Mn2RuSi [F-43m]
functional: r²SCAN + SOC
anisotropy constant K: 1.58 MJ/m³
magnetocrystalline anisotropy energy: 0.25 meV per magnetic atom